We ran r²SCAN+rVV10 on Nb14C6NTe7Se7 [P321] and found that its interlayer slip barrier per unit area is 0.09 meV/Å^2 and its sliding energy barrier (higher value if there are two interlayer gaps) is 0.31 meV/Å^2.

When Ta5Se2 [P4/mnc] is calculated with r²SCAN+rVV10, the interlayer slip barrier per unit area is 0.68 meV/Å^2 and the sliding energy barrier (higher value if there are two interlayer gaps) is 0.68 meV/Å^2.

When InTeSe [P21/c, no. 14] is calculated with r²SCAN+rVV10, the interlayer slip barrier per unit area is 9.63 meV/Å^2.

We ran r²SCAN+D4 on trigonal Ge2Sb2Te5 and found that its interlayer slip barrier per unit area is 1.99 meV/Å^2 and its sliding energy barrier (higher value if there are two interlayer gaps) is 1.99 meV/Å^2.

We ran r²SCAN+D4 on Ga2SeS [P-3m1] and found that its interlayer slip barrier per unit area is 1.17 meV/Å^2.

When α-NaOH [Cmcm, no. 63] is calculated with r²SCAN+rVV10, the interlayer slip barrier per unit area is 5.94 meV/Å^2 and the sliding energy barrier (higher value if there are two interlayer gaps) is 5.94 meV/Å^2.

We ran r²SCAN+rVV10 on scandium telluride (ScTe3) [P21/m, no. 11] and found that its interlayer slip barrier per unit area is 3.92 meV/Å^2 and its sliding energy barrier (higher value if there are two interlayer gaps) is 3.92 meV/Å^2.

When GdSeI [Pmmn] is calculated with r²SCAN+rVV10, the interlayer slip barrier per unit area is 4.97 meV/Å^2 and the sliding energy barrier (higher value if there are two interlayer gaps) is 4.97 meV/Å^2.